crystal & symmetry & theory & remark & result \\
\hline
rhombohedral GaF3 & - & r2SCAN+rVV10 & - & net magnetic moment μ 0.0 μ_B/atom \\
holmium cobalt boride HoCo3B2 & P6/mmm & r2SCAN meta-GGA & 4f levels left out & theoretical band-gap energy 0.0 eV \\